DFT results

Q: What does optB86b-vdW give for Rb2Ba6Pd in P-3m1, trigonal?
A: The unit cell volume (Z = 1) is 528.3 Å³.

Q: What does DFT-HSE06 give for ZnGa2GeO6 in R3, rhombohedral?
A: The unit cell volume (hexagonal axes) is 288.6 Å³ and the number of formula units Z is 3.

Q: What does DFT-PBEsol give for Pb2BiTaO6 in Amm2, orthorhombic?
A: The unit cell volume (20 atoms) is 332.9 Å³ and the volume per atom is 16.64 Å³.

Task: estimate the DFT-r2SCAN result for Cr2VSe3 in P63/mcm.
Answer: unit cell volume 224.3 Å³, number of atoms in the cell 12 and volume per atom 18.69 Å³

Task: estimate the DFT (LDA) result for InGaCl2Br2 in C2/m, monoclinic.
Answer: unit cell volume 297.8 Å³ and number of atoms in the cell 12

Q: What does DFT-r2SCAN give for cubic Na3PSe4?
A: The unit cell volume is 388.6 Å³ and the number of formula units Z is 2.

Q: What does DFT-r2SCAN give for TiNiSn in Pnma, orthorhombic?
A: The unit cell volume is 198.0 Å³, the number of atoms in the cell is 12 and the volume per atom is 16.50 Å³.

Task: estimate the PET-OMAD-S (machine-learned potential) result for Hf2ZrCN2 in Imm2, orthorhombic.
Answer: unit cell volume (Z = 2) 141.6 Å³

Q: What does DFT-HSE06 give for Ba4Hg2BiAsSb2 in Pm, monoclinic?
A: The unit cell volume is 368.5 Å³ and the number of atoms in the cell is 10.

Q: What does SevenNet-l3i5+D3(BJ) (machine-learned potential) give for MgZn5STe3Se2 in Pm, monoclinic?
A: The unit cell volume is 305.4 Å³ and the number of atoms in the cell is 12.

Q: What does DFT-PBE give for InAlGa2O6 in R3, rhombohedral?
A: The unit cell volume (hexagonal axes) is 312.0 Å³ and the number of formula units Z is 3.

Task: estimate the DFT-r2SCAN result for 1T-CrSe2.
Answer: unit cell volume (3 atoms) 62.61 Å³ and volume per atom 20.87 Å³

Task: estimate the DFT-r2SCAN result for Ca3Ga in Cmcm, orthorhombic.
Answer: unit cell volume 539.4 Å³ and number of formula units Z 4

Task: estimate the Stillinger-Weber (force field) result for Cd3HgS3Te in Pc, monoclinic.
Answer: unit cell volume (16 atoms) 431.0 Å³

Q: What does EAM (force field) give for MoCo3Pt4 in I4/mmm, tetragonal?
A: The unit cell volume (16 atoms) is 216.5 Å³ and the volume per atom is 13.53 Å³.

Task: estimate the HISS result for CaTiAu2Ge in I-4m2, tetragonal.
Answer: unit cell volume 201.2 Å³ and number of formula units Z 2